Computed values

We ran MACE-MPA-0 (machine-learned potential) on Au2Ag (Pnma) and found that its unit cell volume (12 atoms) is 216.1 Å³.
We ran r2SCAN+rVV10 on YRu3P4 (P21/c) and found that its unit cell volume is 970.9 Å³ and its number of atoms in the cell is 64.
We ran r²SCAN on Tm6CuSb2 (P-62m) and found that its unit cell volume (Z = 1) is 231.5 Å³.
When CoGeO₃ (C2/c) is calculated with HSE06, the unit cell volume (40 atoms) is 445.4 Å³.
We ran PBEsol on Co₃CrV₂Ta₆ (Immm) and found that its unit cell volume is 343.1 Å³ and its number of formula units Z is 2.
When CdZnGeSe₄ (I4̄) is calculated with PBEsol, the unit cell volume (Z = 2) is 359.2 Å³.
When NbTi₂Ge₂Si₄ (C222) is calculated with rVV10, the unit cell volume (Z = 2) is 275.7 Å³ and the volume per atom is 15.31 Å³.
We ran MACE-MPA-0 (machine-learned potential) on SnPdAg₂ (Pm) and found that its unit cell volume (8 atoms) is 146.9 Å³.
When KSrTiBiO6 (F-43m) is calculated with PBE, the unit cell volume is 544.3 Å³ and the number of formula units Z is 4.
We ran r2SCAN+U on PdFeKF₆ (Imma) and found that its unit cell volume is 577.8 Å³, its number of atoms in the cell is 36 and its volume per atom is 16.05 Å³.
We ran r²SCAN on AlLiTe₂ (I4̄2d) and found that its unit cell volume (16 atoms) is 482.6 Å³.
We ran PBEsol on AgRuO₄ (I4̄) (remark: doubtful) and found that its unit cell volume is 202.5 Å³ and its number of formula units Z is 2.